Computed values

formula & symmetry & case & functional & remark & result \\
\hline
Ag$_2$BiGaSe$_4$ & I$\bar{4}$ & - & HSE06 & - & formation energy per atom -0.4 eV atom⁻¹ \\
C28H24N2O4S4 & P-1 & at 2 GPa & rVV10 & doubtful: the cell isn't fully relaxed & average electron effective mass 1.65 m_e \\
MnNi$_4$Pt & Cmmm & - & r2SCAN & - & electron occupation of the 3d subshell per manganese atom 5.6; centre of gravity of the occupied Mn 3d states with respect to the Fermi energy -2.75 eV; electron occupation of the 3d subshell per nickel atom 8.8; centre of gravity of the occupied Ni 3d states with respect to the Fermi energy -2.11 eV; electron occupation of the 5d subshell per platinum atom 9.1; centre of gravity of the occupied Pt 5d states with respect to the Fermi energy -3.97 eV \\
K$_3$Pu$_2$S$_6$U & C2/m & - & r2SCAN+rVV10 & - & formation energy per atom -1.9 eV atom⁻¹ \\